DFT results

Calculations on monoclinic NbTaAs₂Se₂ (C2/c) with PET-OMat-S (machine-learned potential) yield a unit cell volume of 457.8 Å³, a number of atoms in the cell of 24 and a volume per atom of 19.07 Å³.
Calculations on orthorhombic Mn₂NF (Cmmm) with r2SCAN yield a volume of the conventional unit cell (Z = 8) of 375.7 Å³.
Calculations on tetragonal silicon ditelluride (I4̄2d) with PET-MAD-S 1.6 (machine-learned potential) yield a volume of the unit cell (Z = 4) of 407.7 Å³ and a volume per atom of 33.98 Å³.
Calculations on Ta4MoOs3 (Im-3m) with PBE yield a volume of the unit cell (16 atoms) of 260.8 Å³ and a volume per atom of 16.30 Å³.